Task: estimate the r2SCAN+rVV10 shifted to the HSE06 gap result for rhombohedral K3Ag3CdBr8 in R-3m.
Answer: threshold energy for direct absorption of 1 per micrometer 4.78 eV, calculated excess of the optical onset over the energy gap 1.24 eV, threshold energy for direct absorption of 10 per micrometer 5.35 eV, linear absorption coefficient (direct transitions, 589 nm) 0.00 per μm and ideal PCE at 0.5 μm absorber thickness (direct transitions only) 0.1 %

Task: estimate the r2SCAN+rVV10 shifted to the HSE06 gap result for triclinic C32H30N2O8 in P1.
Answer: threshold energy for direct absorption of 1 per micrometer 3.00 eV, calculated excess of the optical onset over the energy gap 0.01 eV, threshold energy for direct absorption of 10 per micrometer 3.82 eV, linear absorption coefficient (direct transitions, 589 nm) 0.00 per μm and ideal PCE at 0.5 μm absorber thickness (direct transitions only) 1.8 %

Q: What does r2SCAN+U shifted to the HSE06 gap give for tetragonal SrLa2Fe2O7 in I4/mmm?
A: The threshold energy for direct absorption of 1 per micrometer is 3.95 eV, the calculated excess of the optical onset over the energy gap is 0.22 eV, the threshold energy for direct absorption of 10 per micrometer is 4.13 eV, the linear absorption coefficient (direct transitions, 589 nm) is 0.00 per μm and the ideal PCE at 0.5 μm absorber thickness (direct transitions only) is 0.1 %.

Task: estimate the r2SCAN+U shifted to the HSE06 gap result for monoclinic BaCrF5 in C2/c.
Answer: threshold energy for direct absorption of 1 per micrometer 6.86 eV, calculated excess of the optical onset over the energy gap 1.87 eV, threshold energy for direct absorption of 10 per micrometer 8.58 eV, linear absorption coefficient (direct transitions, 589 nm) 0.00 per μm and ideal PCE at 0.5 μm absorber thickness (direct transitions only) 0.0 %

Q: What does r2SCAN+rVV10 shifted to the HSE06 gap give for orthorhombic C4H7GaO8 in Ibam?
A: The threshold energy for direct absorption of 1 per micrometer is 6.52 eV, the calculated excess of the optical onset over the energy gap is 0.08 eV, the threshold energy for direct absorption of 10 per micrometer is 7.46 eV, the linear absorption coefficient (direct transitions, 589 nm) is 0.00 per μm and the ideal PCE at 0.5 μm absorber thickness (direct transitions only) is 0.0 %.

Task: estimate the r2SCAN+rVV10 shifted to the HSE06 gap result for monoclinic Na2Cu(CO3)2·3H2O in P2_1/c.
Answer: threshold energy for direct absorption of 1 per micrometer 4.27 eV, calculated excess of the optical onset over the energy gap 0.32 eV, threshold energy for direct absorption of 10 per micrometer 4.57 eV, linear absorption coefficient (direct transitions, 589 nm) 0.00 per μm and ideal PCE at 0.5 μm absorber thickness (direct transitions only) 0.0 %

Q: What does r2SCAN shifted to the HSE06 gap give for trigonal TlSc(SO4)2 in P-3m1?
A: The threshold energy for direct absorption of 1 per micrometer is 6.43 eV, the calculated excess of the optical onset over the energy gap is 0.26 eV, the threshold energy for direct absorption of 10 per micrometer is 6.58 eV, the linear absorption coefficient (direct transitions, 589 nm) is 0.00 per μm and the ideal PCE at 0.5 μm absorber thickness (direct transitions only) is 0.0 %.

Task: estimate the r2SCAN+U shifted to the HSE06 gap result for tetragonal BaLaCrO4 in I4mm.
Answer: threshold energy for direct absorption of 1 per micrometer 4.45 eV, calculated excess of the optical onset over the energy gap 0.63 eV, threshold energy for direct absorption of 10 per micrometer 5.29 eV, linear absorption coefficient (direct transitions, 589 nm) 0.00 per μm and ideal PCE at 0.5 μm absorber thickness (direct transitions only) 0.0 %

Task: estimate the r2SCAN shifted to the HSE06 gap result for Eu(HF)(BF4)2F in P21/m.
Answer: threshold energy for direct absorption of 1 per micrometer 4.62 eV, calculated excess of the optical onset over the energy gap 0.01 eV, threshold energy for direct absorption of 10 per micrometer 4.81 eV, linear absorption coefficient (direct transitions, 589 nm) 0.00 per μm and ideal PCE at 0.5 μm absorber thickness (direct transitions only) 0.0 %

Task: estimate the r2SCAN+rVV10 shifted to the HSE06 gap result for triclinic C16H14N2O in P-1.
Answer: threshold energy for direct absorption of 1 per micrometer 3.94 eV, calculated excess of the optical onset over the energy gap 0.00 eV, threshold energy for direct absorption of 10 per micrometer 3.99 eV, linear absorption coefficient (direct transitions, 589 nm) 0.00 per μm and ideal PCE at 0.5 μm absorber thickness (direct transitions only) 0.1 %

Q: What does r2SCAN+rVV10 shifted to the HSE06 gap give for orthorhombic CsF·2H2O in Pmc2_1?
A: The threshold energy for direct absorption of 1 per micrometer is 7.53 eV, the calculated excess of the optical onset over the energy gap is 0.40 eV, the threshold energy for direct absorption of 10 per micrometer is 8.76 eV, the linear absorption coefficient (direct transitions, 589 nm) is 0.00 per μm and the ideal PCE at 0.5 μm absorber thickness (direct transitions only) is 0.0 %.

Task: estimate the r2SCAN shifted to the HSE06 gap result for La2SF4 in P42/mnm.
Answer: threshold energy for direct absorption of 1 per micrometer 5.18 eV, calculated excess of the optical onset over the energy gap 0.02 eV, threshold energy for direct absorption of 10 per micrometer 5.35 eV, linear absorption coefficient (direct transitions, 589 nm) 0.00 per μm and ideal PCE at 0.5 μm absorber thickness (direct transitions only) 0.0 %